First-principles data

## AuGeTe (space group Pmn21, no. 31)
optB86b-vdW results
energy per unit area required to peel a layer from the bulk: 26.0 meV Å⁻²

## CdSnAsP (space group Cc)
HSE06+SOC results
n_i(600 K): 4.4e+15 cm⁻³
n_i(900 K): 1.1e+17 cm⁻³

## In2MgLa3 (space group P4/mmm, no. 123)
r²SCAN results
reflectance at a wavelength of 450 nm: 58 %
reflectance at a wavelength of 550 nm: 61 %
reflectance at a wavelength of 633 nm: 54 %
reflectance at a wavelength of 650 nm: 54 %

## m-zirconia, La_Zr–Ca_Zr complex
PBE0 results
remark: the host may rearrange around Ca_Zr–La_Zr(+2); the host may rearrange around Ca_Zr–La_Zr(0)
charge-state transition level (0/2+) referenced to the VBM: 0.73 eV

## PbCdRbCs (space group P21/m, no. 11)
r2SCAN shifted to the HSE06 gap results
refractive index for 589 nm light polarised at an angle of 40° to the a-axis: 4.09
refractive index at 23° from [001] at a wavelength of 589 nm: 2.68
refractive index at 589 nm for light polarized along b: 4.00

## Au2Cs3Br (space group Immm, no. 71)
r²SCAN results
b-axis hole effective mass: 0.82 mₑ
a-axis hole mass m_h,a: 1.0 mₑ
hole effective mass along c: 16 mₑ

## Al8Rh2Ti (space group Immm, no. 71)
r²SCAN results
λ at the reflectance dip: 510 nm
reflectivity at the dip wavelength: 46 %

## Ga2Pd3Ca (space group P6/mmm, no. 191)
r²SCAN results
calculated energy gap: 0.0 eV

## silicon hexaboride (SiB6) (space group R-3m, no. 166)
r²SCAN results
reflectance at a wavelength of 450 nm: 18 %
reflectance at a wavelength of 550 nm: 28 %
reflectance at a wavelength of 633 nm: 29 %
reflectance at a wavelength of 650 nm: 29 %

## Ga4PtBa4 (space group P42/nmc, no. 137)
r²SCAN results
product of resistivity and electron mean free path along the least favourable axis: 222 ×10⁻¹⁶ Ω m²

## FeSi-type ruthenium monosilicide, Va_Ru[0], Ru-rich limit
r²SCAN results
unrelaxed defect formation energy: 2.31 eV
ΔM_tot: 0.0 Bohr magnetons

## aluminum diboride (AlB2) (space group P6/mmm, no. 191)
GGA-PBEsol results
ρ(300 K): 4 μΩ cm

## Bi3Te2Se (space group P-3m1)
r2SCAN+rVV10 results
remark: metallic, and in good metals electrons carry most of the heat
ratio of bulk to shear moduli (K/G): 1.73
longitudinal acoustic velocity: 2.72 km s⁻¹
transverse sound velocity: 1.55 km s⁻¹
v_m: 1.73 km s⁻¹
θ_D: 160 K
glass limit of κ_lat: 0.31 W/mK

## cubic scandium oxide (space group Ia-3, no. 206), Si_Sc–Mg_Sc complex
HSE results
charge-state transition level (+/2+) referenced to the VBM: 0.71 eV
charge-state transition level (+/2+) under the CBM: 4.99 eV
charge-state transition level (0/+) referenced to the VBM: 1.05 eV
charge-state transition level (0/+) under the CBM: 4.64 eV
charge-state transition level (2-/0) referenced to the VBM: 5.25 eV
charge-state transition level (2-/0) under the CBM: 0.44 eV

## IrPSe (space group P213, no. 198)
HSE results
calculated min. direct gap: 2.73 eV
calculated band-gap energy (incl. SOC): 2.22 eV
calculated minimum direct band gap with spin-orbit coupling: 2.69 eV

## Pd3Se2 (space group C2/c, no. 15)
r²SCAN results
reflectance at a wavelength of 450 nm: 54 %
reflectance at a wavelength of 550 nm: 53 %
reflectance at a wavelength of 633 nm: 59 %
reflectance at a wavelength of 650 nm: 59 %

## ordered Mg0.75Hg0.25O (space group Cmmm, no. 65), at T = 300 K
r²SCAN results
lattice component of thermal conductivity (κ_l): 3.5 W/mK
κ_L (isotopically pure): 3.5 W/mK
phonon thermal conductivity for a grain size of 100 nm: 3.1 W/mK
lattice thermal diffusivity (D_lat): 1.1 mm²/s
isochoric volumetric heat capacity: 3.16 MJ/(m³ K)
specific-heat-weighted anharmonic phonon linewidth in percent of frequency: 5.5

## fluorine (F) (space group R-3m, no. 166), at a pressure of 1.5 GPa
PBEsol+D3 results
lowest optical phonon frequency at Γ (imaginary shown as negative): 56.84 1/cm

## Ir6TaHf (space group P4/mmm, no. 123)
r²SCAN results
density of states at the Fermi level with spin-orbit coupling: 0.47 per eV per atom
cohesive energy E_c including the spin-orbit interaction: 7.29 eV per atom

## Ti2AlC/GaN(000-1) metal-semiconductor junction
r²SCAN results
interfacial energy per unit area (γ_int): -1.14 J/m2

## RbMgH2F (space group P4/mmm), +2.25% uniaxial strain along [110]
SOGGA11 results
calculated smallest valence-to-conduction band gap at the same k-point: 3.430 eV

## MgCa2BaSi2O8 (space group P-3, no. 147)
r²SCAN results
lattice thermal conductivity along the a axis at 300 K from the Boltzmann transport equation with r2SCAN: 3.16 W/mK
κ_L along b at 300 K (r2SCAN, phonon BTE): 3.16 W/mK
c-axis phonon thermal conductivity κ_ph at T = 300 K (Boltzmann transport equation, r²SCAN meta-GGA): 3.88 W/mK
κ-weighted median phonon MFP (r2SCAN, BTE, 300 K): 11.7 nm
average LTC at 300 K excluding isotope scattering, from r2SCAN Boltzmann transport calculations: 3.43 W/mK
four-phonon scattering fraction for heat-carrying modes at 300 K from the Boltzmann transport equation with r2SCAN: 12.8 %

## LaGaV2O8 (space group P-3m1)
r2SCAN+SOC results
valence-band spin splitting: 0.00 meV
valence-band spin-splitting coefficient α: 0.00 eV Å
spin-orbit-induced spin splitting in the conduction band: 0.00 meV
conduction-band spin-splitting coefficient α: 0.00 eV Å

## ordered Si0.25Ge0.75O2 (space group P-4, no. 81), -2.4% (001) biaxial strain
HSE06+BSE results
binding energy E_bind of the lowest momentum-direct exciton: 1.359 eV
optical gap (lowest bright exciton): 4.824 eV
RI at 589 nm (incl. excitons): 1.678